Simulation summary

| Crystal | Symmetry | System | Method | Remark | E_surf [J m-2] |
|---|---|---|---|---|---|
| HfS2 | P63/mmc | (0001) surface | r2SCAN+D4 | - | 0.11 |
| La2AgCu | P4/mmm | (110) surface, 5.2 Å film | PET-OMAD-S (machine-learned potential) | - | 0.73 |
| OsCs2O2F4(010) slab | C2/m | 12.6 Å film | GGA-PBEsol | - | 0.27 |
| AlRuLa2O6(11-20) slab | R-3 | 5.5 Å film | r2SCAN+D3(BJ)-ATM | doubtful: it includes the strain energy of another functional's geometry | 1.24 |
| As2S3O12(010) slab | P21/c | terminated by O (out of AsO3) over SO (out of SO4), O (out of SO3), AsO2 (out of AsO3), a half layer of As2O2, O (out of AsO3), SO, SO2 (out of SO3), 3 O (out of SO4), SO4, SO3, SO, AsO2 (out of AsO3) and As2O2 | r2SCAN+rVV10 | - | 0.22 |
| Ca3Ta2O8 | I41/a | (100) surface | r²SCAN | - | 0.92 |
| VMg6O8(110) slab | Fm-3m | - | r²SCAN | - | 2.26 |
| cesium aluminate(331) slab | Fd-3m | - | r²SCAN | - | 1.13 |